First-principles data

[r2SCAN meta-GGA] Ti2Fe3Sb2 [R3m]: mean phonon frequency (Ti) = 222 cm-1, mean phonon frequency (Fe) = 219 cm-1, mean phonon frequency (Sb) = 158 cm-1
[r2SCAN meta-GGA] GaPO2S2 [C2]: r2SCAN gap without the coupling = 3.41 eV
[r2SCAN meta-GGA] calcium silver aluminum fluoride CaAgAlF6 [P-31c] (remark: without LO-TO splitting): highest zone-center phonon = 636 cm⁻¹
[HSE06+D3] Bi2STeI2 [P3m1]: volume = 36.1 Å³ per atom